First-principles data

## NaEr(PO4)F (C2/m, no. 12), 300 K
r²SCAN results
frequency below which heat is carried (50%): 58 cm-1
frequency below which heat is carried (90%): 218 cm-1

## Hf2ZrNiPd3As4 (Pm, no. 6)
r²SCAN results
field gradient Vzz (Zr): -2.58 ×10²¹ V/m²
field gradient's asymmetry (Zr): 0.31
quadrupole coupling size (Zr): 11.0 MHz
highest NQR line (Zr): 3.23 MHz
field gradient Vzz (Ni): 1.27 ×10²¹ V/m²
field gradient's asymmetry (Ni): 0.13

## MgNH (P6/m), Nd on Mg's site, site 6j at 0.07 0.43 0
HSE results
remark: 4f levels left out
transition level above valence band (+1/0): 3.39 eV
transition level below conduction band (+1/0): 0.12 eV

## Rb2TiF6 (P6_3mc, no. 186)
r²SCAN results
energy above hull: 8 meV/atom
cohesive energy: 4.80 eV/atom
density: 3.69 g/cm³
measured: Rb2TiF6 (P-3m1): density 3.6 g/cm³

## ε-ZnO2H2 (001)/antifluorite Na2Te (110)
r2SCAN+rVV10 results
work of separation: 0.84 J/m²
shortest distance across: 2.20 Å
interface dipole: 1.34 eV

## Ca6AuZn5 (Cmmm, no. 65)
r²SCAN results
elastic constant (C44): 31.0 GPa
elastic constant (C55): 32.1 GPa
elastic constant (C66): 16.8 GPa

## RbTlWCl6 (P-31c, no. 163)
HSE results
sizes of the largest moments within atomic spheres (W): 1.22 μB

## Rh6PtCu (C2/m)
r²SCAN results
resistivity times mean free path along worst axis: 10.6 ×10⁻¹⁶ Ω m²